Simulation summary

Task: estimate the r²SCAN result for Hf$_3$Pd on an a-SiO$_2$ substrate (remark: a learned potential made the glass).
Answer: effective work function 3.633 eV, vacuum work function of the electrode cleaved from the insulator 3.562 eV and unrelaxed interfacial separation energy per unit area 2.574 J/m^2

Q: What does r2SCAN+rVV10 give for LiTlI4 (space group I-4)?
A: The hull distance is 49 meV atom⁻¹, the atomisation energy per atom is 2.29 eV/atom, the crystallographic density D$_x$ is 4.99 g/cc and the formation enthalpy with spin-orbit coupling is -0.655 eV/atom.

Q: What does r2SCAN+rVV10 shifted to the HSE06 gap give for InBiSr$_2$Se$_5$ (space group Cmc2$_1$)?
A: The refractive index for 589 nm light polarised parallel to the a-axis is 3.28, the refractive index for 589 nm light polarised parallel to the b-axis is 3.07 and the refractive index n in the crystallographic c direction at λ = 589 nm is 3.23.

Q: What does r²SCAN give for beryllium sulfide (space group P6$_3$mc)?
A: The C$_{11}$ is 197 GPa, the C$_{12}$ is 56.3 GPa, the C$_{13}$ is 38.9 GPa, the C$_{33}$ is 216 GPa and the C$_{44}$ is 62.0 GPa.

Task: estimate the PBEsol result for Pd6GeSi2 (space group P-6).
Answer: lowest optical phonon frequency at Γ (imaginary shown as negative) 59.20 cm-1, 300 K lattice-scattering resistivity in the basal plane 21.13 uOhm cm, 300 K lattice-scattering resistivity along c 18.42 uOhm cm, EPC constant λ 0.290 and electronic mean free path at T = 300 K 10.31 nm

Task: estimate the r2SCAN+U shifted to the HSE06 gap result for CrBa$_2$F$_6$ (space group P2$_1$/c).
Answer: n(589 nm) at 29° from the a axis 1.50, refractive index for 589 nm light polarised parallel to the b-axis 1.53 and n (λ = 589 nm, E at 60° to c) 1.53

Task: estimate the r²SCAN result for Ru$_5$Zr$_4$Ca (space group P4/mmm).
Answer: Ca 3d PDOS at E$_F$ (states/eV/Ca atom) 0.27, Zr 4d PDOS at E$_F$ (states/eV/Zr atom) 0.19 and Ru 4d PDOS at E$_F$ (states/eV/Ru atom) 0.27

Q: What does HSE06 + SOC give for holes in KAuO2 (space group Pmmm)?
A: The Seebeck coefficient at 900 K and a carrier concentration of 1e+18 cm⁻³ is 811 μV K⁻¹, the Seebeck coefficient at 900 K and a carrier concentration of 1e+19 cm⁻³ is 613 μV K⁻¹, the Seebeck coefficient at 900 K and a carrier concentration of 1e+20 cm⁻³ is 417 μV K⁻¹ and the Seebeck coefficient at 900 K and a carrier concentration of 1e+21 cm⁻³ is 235 μV K⁻¹.

Q: What does r²SCAN give for IrRhGe$_4$ (space group C2/c)?
A: The spectral width of the indefinite-permittivity range is 0.00 eV and the average interband ε₂ between 800 and 2500 nm is 32.

Task: estimate the MACE-MPA-0 (machine-learned potential) result for a neutral Mn-on-Si antisite defect (Mn$_{Si}$) in Pd$_5$MnSi (space group P4/mmm) (28-atom cell, from the pure elements).
Answer: defect formation enthalpy ΔH$_f$ 2.79 eV

Q: What does r²SCAN give for Ti$_3$B$_4$ (space group Immm)?
A: The spin polarization of the current (negative for minority spin) is 0.00 %, the minimum plasma energy ħω_p over all directions is 3.21 eV, the largest plasma energy ħω_p along any direction is 5.17 eV, the ρλ product is 14.2 10⁻¹⁶ Ω m², the ρ × λ (best axis) is 8.6 10⁻¹⁶ Ω m² and the ρ$_{0λ}$ along the worst transport axis is 21.4 10⁻¹⁶ Ω m².

Task: estimate the r²SCAN result for Sr2CaPd (space group Cmcm).
Answer: average Bader volume per Sr atom 28.9 Å³, average Bader volume per Ca atom 36.2 Å³ and average Bader volume per Pd atom 54.1 Å³